First-principles data

Formula	Symmetry	Functional	Result
CaScSe2	P4/nmm, #129	r2SCAN	absorption cross section per particle volume (C_abs/V) for a small sphere immersed in water, 400 to 700 nm 7.0 μm²/μm³; absorption cross section per particle volume (C_abs/V) for a small sphere immersed in water, 700 to 1350 nm 27 μm²/μm³
BaCo2GeAs	I4mm, #107	r2SCAN	average Ba Bader charge 1.29 e; average Co Bader charge 0.00 e; average Ge Bader charge -0.51 e; average As Bader charge -0.78 e